Computed values

Q: What does DFT-r2SCAN give for cubic In2Dy6C (No. 225)?
A: The K0 is 62 GPa.

Task: estimate the DFT-r2SCAN result for Tl3LuAlCl15 (C2221).
Answer: K0 6 GPa

Q: What does DFT-r2SCAN give for rhombohedral In6TeO12 (No. 148)?
A: The K0 is 171 GPa.

Q: What does r2SCAN+rVV10 give for CuRh2Te4 (Fd-3m)?
A: The K0 is 87 GPa.

Task: estimate the PET-MAD-S 1.6 (machine-learned potential) result for orthorhombic NbTaSiGe (No. 25).
Answer: K0 167 GPa

Task: estimate the EAM (force field) result for orthorhombic Co5MoTi6 (No. 65).
Answer: K0 128 GPa

Q: What does DFT-r2SCAN give for NASICON-type CsHf2P3O12?
A: The K0 is 119 GPa.

Task: estimate the DFT-r2SCAN result for orthorhombic Ga3PAs2 (No. 44).
Answer: K0 78 GPa

Task: estimate the DFT-PBEsol result for tetragonal VAlGe (No. 129).
Answer: K0 131 GPa

Q: What does DFT-r2SCAN give for KPtSn2 (Cmcm)?
A: The K0 is 34 GPa.

Task: estimate the DFT-r2SCAN result for Ta5Al3C (P63/mcm).
Answer: K0 198 GPa

Task: estimate the DFT-r2SCAN result for tetragonal Zn3Au4La2Ge (No. 115).
Answer: K0 97 GPa

Q: What does SevenNet-0 (machine-learned potential) give for rhombohedral In4AgNi2 (No. 166)?
A: The K0 is 74 GPa.

Q: What does DFT-r2SCAN give for monoclinic Zr2SrF10 (No. 15)?
A: The K0 is 42 GPa.

Q: What does DFT-r2SCAN give for tetragonal Pd9Zr2Sb (No. 123)?
A: The K0 is 175 GPa.

Task: estimate the DFT-PBEsol result for LuZrCo4 (F-43m).
Answer: K0 187 GPa